DFT results

Task: estimate the r²SCAN result for ordered In₀.₂₅Al₀.₇₅Sb (No. 25).
Answer: volume of the conventional unit cell 246.1 Å³ and number of atoms in the cell 8

Q: What does EAM (force field) give for Al₅CoTi (No. 123) (remark: doubtful: it relaxed to a cell whose proportions differ from the given one's by over 8%)?
A: The volume of the conventional unit cell is 120.7 Å³ and the number of formula units Z is 1.

Q: What does PBEsol+D3(BJ) give for BiCuAg (No. 139)?
A: The volume of the conventional unit cell (12 atoms) is 222.8 Å³.

Q: What does rVV10 give for Sn₃O₄ (No. 14)?
A: The volume of the conventional unit cell is 241.1 Å³, the number of atoms in the cell is 14 and the volume per atom is 17.22 Å³.

Task: estimate the PBEsol result for TlY₂CsSe₄ (No. 187).
Answer: volume of the conventional unit cell 235.3 Å³ and number of formula units Z 1

Task: estimate the SevenNet-l3i5+D3(BJ) (machine-learned potential) result for Ga4TeSeS2 (P3m1).
Answer: volume of the conventional unit cell 198.5 Å³ and number of formula units Z 1

Task: estimate the r²SCAN+rVV10 result for Tl₂CsBrF₂ (No. 164).
Answer: volume of the conventional unit cell 161.5 Å³ and number of formula units Z 1

Task: estimate the r²SCAN result for 2H-TaNaS₂.
Answer: volume of the conventional unit cell (Z = 2) 141.3 Å³